tetragonal TiAl (001) deposited on hexagonal TaB₂ (101̄1), coincidence cell 3 by r²SCAN+rVV10 -> work of separation (WoS) 4.77 J m⁻², shortest nearest-neighbour distance across the interface 2.24 Å, CPD 0.0901 eV
Sn₂Mn₂Y (space group No. 139), on the lattice of YMn2Ge2 by r2SCAN -> lowest optical-branch frequency at the BZ center (negative for an imaginary mode) 68.22 cm^-1
interface between IrSi and Si (100), with Se segregation by r2SCAN -> interfacial energy γ 1.15 J m⁻²
ABBF (NH₄Be₂(BO₃)F₂) (space group No. 146) by r²SCAN+rVV10 -> √⟨u²⟩ per Cartesian component for N at 298 K 0.132 Å, √⟨u²⟩ per Cartesian component for H at 298 K 0.219 Å, √⟨u²⟩ per Cartesian component for Be at 298 K 0.093 Å, √⟨u²⟩ per Cartesian component for B at 298 K 0.084 Å, √⟨u²⟩ per Cartesian component for O at 298 K 0.101 Å, √⟨u²⟩ per Cartesian component for F at 298 K 0.131 Å
Zr₃TaC₄ (space group No. 221), on the lattice of TaTi3C4 by PBEsol -> DOS within ~0.2 eV of EF 0.218 states/eV per atom
SBT (SrBi₂Ta₂O₉) (space group No. 36), electrons as charge carriers by HSE06 with spin–orbit coupling -> peak τ-scaled power factor σS²/τ at 300 K 5.4 ×10¹⁰ W/(m K² s), peak τ-scaled power factor σS²/τ at 600 K 16 ×10¹⁰ W/(m K² s), peak τ-scaled power factor σS²/τ at 900 K 27 ×10¹⁰ W/(m K² s)
Pnnm NiSb2(110) on Fd-3m ZnGa2O4(110) by r²SCAN+rVV10 with HSE06 band edges (remark: this method failed a lab check: a barrier's change between two metals on one substrate) -> Schottky barrier Φn 0.920 eV, Schottky barrier Φp 3.50 eV
Ni₂Ti (space group No. 63) by MACE-MPA-0 (machine-learned potential) -> B0 156 GPa
HgCd₅S₆ (space group No. 156) by r2SCAN -> volumetric mass density 5.180 g/cm³, mean distance to the closest neighbouring atom 2.547 Å, unit-cell edge length a 4.170 Å, lattice parameter c 20.33 Å, avg. NN distance at the S site (4 neighbors) 2.550 Å
Mo₂SiSe₂S₄ (space group No. 14) by r2SCAN -> G-modulus 15 GPa, E 37 GPa
C₁₄H₁₈N₂O₅Zn (space group No. 15) by r²SCAN+rVV10 -> absolute value of the nuclear quadrupole coupling constant of zinc 8.24 MHz, highest zero-field quadrupole resonance frequency of the Zn nuclei 2.47 MHz
Ni₅Co (space group No. 10) by PBEsol -> magnetic moment per atom 0.83 μ_B/atom